First-principles data

Compound	Symmetry	Functional	Result	lab value
SnTiInCl6	C2	r2SCAN+U+rVV10	formation energy relative to the convex hull 54 meV atom⁻¹; density 3.23 g/cm^3; ΔE_f with SOC -1.396 eV atom⁻¹	-
C20H26FNO2	P1	r2SCAN+rVV10	formation energy relative to the convex hull 165 meV atom⁻¹; cohesive energy of the solid 4.72 eV atom⁻¹; density 1.28 g/cm^3	-
CePtBr6	C2/m	r2SCAN+rVV10	formation energy relative to the convex hull 119 meV atom⁻¹; cohesive energy of the solid 3.55 eV atom⁻¹; density 5.25 g/cm^3; ΔE_f with SOC -1.128 eV atom⁻¹	-
C2H7NaO4S2	Pna21	r2SCAN+rVV10	formation energy relative to the convex hull 94 meV atom⁻¹; cohesive energy of the solid 3.98 eV atom⁻¹; density 1.75 g/cm^3	-
Sn2P2S6	R-3	r2SCAN+rVV10	formation energy relative to the convex hull 65 meV atom⁻¹; cohesive energy of the solid 3.61 eV atom⁻¹; density 3.39 g/cm^3; ΔE_f with SOC -0.358 eV atom⁻¹	Sn2P2S6 (Pc): density = 3.54 g/cm³ (298 K)
C12H12N4S2	P21/c	r2SCAN+rVV10	formation energy relative to the convex hull 248 meV atom⁻¹; cohesive energy of the solid 4.83 eV atom⁻¹; density 1.50 g/cm^3	-
Fe2ZnK3F9	C2	r2SCAN+U	formation energy relative to the convex hull 2 meV atom⁻¹; density 3.75 g/cm^3	-
CoSrF4	I4/mcm	r2SCAN+U	formation energy relative to the convex hull 69 meV atom⁻¹; density 4.33 g/cm^3	-
BaSrAg2Sb2	P-3m1	r2SCAN+rVV10	formation energy relative to the convex hull 0.0 meV atom⁻¹; cohesive energy of the solid 3.58 eV atom⁻¹; density 6.42 g/cm^3; ΔE_f with SOC -0.900 eV atom⁻¹	-
C8H6N3NaO2	C2/c	r2SCAN+rVV10	formation energy relative to the convex hull 226 meV atom⁻¹; cohesive energy of the solid 5.12 eV atom⁻¹; density 1.68 g/cm^3	-
CmCoH4	Cmcm	DFT (r2SCAN)	formation energy relative to the convex hull 0.0 meV atom⁻¹; cohesive energy of the solid 3.45 eV atom⁻¹; density 9.88 g/cm^3; total moment μ_tot 0.00 μB per formula unit; ΔE_f with SOC -0.465 eV atom⁻¹	-
Rb4AgI5	I4	r2SCAN+rVV10	formation energy relative to the convex hull 59 meV atom⁻¹; cohesive energy of the solid 2.75 eV atom⁻¹; density 4.08 g/cm^3; ΔE_f with SOC -1.361 eV atom⁻¹	-
TlOsOCl4	C2/m	r2SCAN+rVV10	formation energy relative to the convex hull 0.0 meV atom⁻¹; cohesive energy of the solid 3.71 eV atom⁻¹; density 5.96 g/cm^3; ΔE_f with SOC -0.967 eV atom⁻¹	-
Ag3AsSe3	R3c	DFT (r2SCAN)	formation energy relative to the convex hull 18 meV atom⁻¹; cohesive energy of the solid 2.86 eV atom⁻¹; density 6.29 g/cm^3	-
Ga2KCsCl8	R-3	r2SCAN+rVV10	formation energy relative to the convex hull 5 meV atom⁻¹; cohesive energy of the solid 3.33 eV atom⁻¹; density 2.75 g/cm^3	-
Na14Mg2O9	P-3	DFT (r2SCAN)	formation energy relative to the convex hull 3 meV atom⁻¹; cohesive energy of the solid 3.37 eV atom⁻¹; density 2.47 g/cm^3	-
C14H11NO	P21	r2SCAN+rVV10	formation energy relative to the convex hull 241 meV atom⁻¹; cohesive energy of the solid 5.24 eV atom⁻¹; density 1.32 g/cm^3	-
CeBaLiBr6	P-31c	r2SCAN+U	formation energy relative to the convex hull 45 meV atom⁻¹; density 3.91 g/cm^3	-
BiAgSe2	Fdd2	r2SCAN+rVV10	formation energy relative to the convex hull 42 meV atom⁻¹; cohesive energy of the solid 3.07 eV atom⁻¹; density 7.93 g/cm^3; ΔE_f with SOC -0.232 eV atom⁻¹	BiAgSe2 (P-3m1): density = 7.95 g/cm³ (300 K, X-ray density), formation enthalpy = -94.1 kJ/mol (298 K, EMF)
C12H30Cl3CoN6	R-3	r2SCAN+rVV10	formation energy relative to the convex hull 122 meV atom⁻¹; cohesive energy of the solid 4.11 eV atom⁻¹; density 1.61 g/cm^3	-
Sn2Rb2S5	C2/c	r2SCAN+rVV10	formation energy relative to the convex hull 0.0 meV atom⁻¹; cohesive energy of the solid 3.60 eV atom⁻¹; density 3.81 g/cm^3; ΔE_f with SOC -0.935 eV atom⁻¹	-
C12H10CuN12	P-1	r2SCAN+rVV10	formation energy relative to the convex hull 233 meV atom⁻¹; cohesive energy of the solid 5.01 eV atom⁻¹; density 1.78 g/cm^3	-
Ra3(AsO4)2	R-3m	DFT (r2SCAN)	formation energy relative to the convex hull 0.0 meV atom⁻¹; cohesive energy of the solid 4.98 eV atom⁻¹; density 7.22 g/cm^3; ΔE_f with SOC -2.452 eV atom⁻¹	-
TiSc2Rb2S6	C2/m	r2SCAN+rVV10	formation energy relative to the convex hull 9 meV atom⁻¹; cohesive energy of the solid 4.94 eV atom⁻¹; density 3.07 g/cm^3	-
VLaCsSe4	P21/m	r2SCAN+rVV10	formation energy relative to the convex hull 62 meV atom⁻¹; cohesive energy of the solid 4.50 eV atom⁻¹; density 4.76 g/cm^3	-
K6Na14ZnTl18	Pm-3	DFT (r2SCAN)	formation energy relative to the convex hull 1 meV atom⁻¹; cohesive energy of the solid 1.70 eV atom⁻¹; density 6.04 g/cm^3; ΔE_f with SOC -0.227 eV atom⁻¹	-
CuCm2(SO4)2(TeO3)2	P-1	DFT (r2SCAN)	formation energy relative to the convex hull 0.0 meV atom⁻¹; cohesive energy of the solid 4.85 eV atom⁻¹; density 6.23 g/cm^3; total moment μ_tot 0.00 μB per formula unit; ΔE_f with SOC -1.900 eV atom⁻¹	-
Zn3NaF7	C2/c	DFT (r2SCAN)	formation energy relative to the convex hull 63 meV atom⁻¹; cohesive energy of the solid 3.67 eV atom⁻¹; density 4.41 g/cm^3	-
AgMn2PaO6	R3	r2SCAN+U	formation energy relative to the convex hull 151 meV atom⁻¹; density 7.41 g/cm^3; ΔE_f with SOC -2.309 eV atom⁻¹	-
RhCoAcO6	P312	r2SCAN+U	formation energy relative to the convex hull 73 meV atom⁻¹; density 6.80 g/cm^3; ΔE_f with SOC -1.719 eV atom⁻¹	-
Ca2SiO4	P21/m	DFT (r2SCAN)	formation energy relative to the convex hull 35 meV atom⁻¹; cohesive energy of the solid 6.18 eV atom⁻¹; density 3.12 g/cm^3	Ca2SiO4 (belite): density = 3.28 g/cm³
C3H6N4O5	P21/c	r2SCAN+rVV10	formation energy relative to the convex hull 612 meV atom⁻¹; cohesive energy of the solid 4.13 eV atom⁻¹; density 1.88 g/cm^3	-